DFT results

* Sc2Zr3N4 [P-3m1]: DFT (r2SCAN) d ln M/d ln V -0.26, bulk modulus under hydrostatic loading 198 GPa
* Y4CoAg3 [P4/mmm]: DFT (r2SCAN) d ln M/d ln V 0.90, bulk modulus under hydrostatic loading 72.3 GPa
* Pd5Pt2Ag2 [P-1]: DFT (r2SCAN) d ln M/d ln V 2.93, bulk modulus under hydrostatic loading 179 GPa
* MnFeRuAs [F-43m]: DFT (r2SCAN) d ln M/d ln V 1.18, bulk modulus under hydrostatic loading 170 GPa
* Ag6CuF12 [R-3]: DFT (r2SCAN) d ln M/d ln V 0.00, bulk modulus under hydrostatic loading 66.9 GPa
* Ta4Fe3Ru [P4/mmm]: DFT (r2SCAN) d ln M/d ln V 2.27, bulk modulus under hydrostatic loading 225 GPa
* MnCrVSe4 [Cm]: DFT (r2SCAN) d ln M/d ln V 0.30, bulk modulus under hydrostatic loading 70.0 GPa
* Fe3Co3Ni2 [Immm]: DFT (r2SCAN) d ln M/d ln V 0.41, bulk modulus under hydrostatic loading 201 GPa
* Sr2NiPtO6 [C2/m]: r2SCAN+U d ln M/d ln V 0.01
* Sc2Co5SnB2 [P4/mbm]: DFT (r2SCAN) d ln M/d ln V 4.12, bulk modulus under hydrostatic loading 178 GPa
* ZnFe2AsO4 [C2/c]: r2SCAN+U d ln M/d ln V 0.05, bulk modulus under hydrostatic loading 106 GPa
* NdCoSi [P4/nmm]: DFT (r2SCAN) (remark: 4f moments left out) d ln M/d ln V 0.46, bulk modulus under hydrostatic loading 63.2 GPa